- Al6N5P (space group P3m1): r2SCAN unit cell volume (Z = 1) 140.8 Å³
- MgSiN$_{2}$ (space group R3m, No. 160): PBEsol unit cell volume (hexagonal axes) 130.2 Å³, number of formula units Z 3
- RhCo (space group Amm2, No. 38): HSE06 (remark: doubtful) unit cell volume 159.6 Å³, number of atoms in the cell 12
- Al$_{6}$As$_{5}$Sb (space group P3m1, No. 156): PBEsol unit cell volume (Z = 1) 286.0 Å³
- MoKCs$_{2}$Br$_{3}$F$_{3}$ (space group Fmm2, No. 42): r²SCAN+D3(BJ)-ATM unit cell volume (40 atoms) 1126 Å³, volume per atom 28.15 Å³
- PtIr$_{5}$V$_{2}$ (space group Amm2, No. 38): r2SCAN unit cell volume (16 atoms) 222.2 Å³
- anatase-type ZrO$_{2}$: PBE unit cell volume (12 atoms) 175.1 Å³
- PdSb$_{3}$As$_{3}$P (space group Pm-3m, No. 221): LDA unit cell volume 166.2 Å³, number of formula units Z 1
- Pa₃ScNa₄Se₈ (space group R3̄m): r²SCAN+rVV10 unit cell volume (hexagonal axes, Z = 3) 1193 Å³
- Be2Zn3CdSe3STe2 (space group P1): PET-MAD-S 1.6+D3(BJ) (machine-learned potential) unit cell volume (12 atoms) 269.0 Å³, volume per atom 22.42 Å³
- Ga7AlP2Sb6 (space group R3m): PBEsol unit cell volume (hexagonal axes) 1271 Å³, number of atoms in the cell 48, volume per atom 26.48 Å³
- Ni$_{2}$In$_{3}$ (space group Immm, No. 71): r²SCAN+rVV10 unit cell volume (10 atoms) 178.1 Å³